First-principles data

Crystal, Symmetry, Case, Method, Result
intermetallic W2Pd4CdAu, R-3m, 1/1 superlattice, PET-OMAD-S (machine-learned potential), formation enthalpy -0.05 eV/atom
titanium(IV) oxide-B, -, -, HSE06 hybrid DFT, minimum first-shell distance around Ti 1.753 Å; distance from Ti to its farthest first-shell neighbor 2.120 Å
SnC2O4, C2/c, -1% biaxial strain in the (001) plane, HSE06 hybrid DFT, theoretical energy band gap 3.72 eV
monoclinic RbTaO3, C2/m, "Cl on O's site, site 4i at 0.33 0 0.91", r2SCAN with HSE06 band edges, photoluminescence linewidth at room temperature for recombination of a valence-band hole with the defect in charge state 0 0.70 eV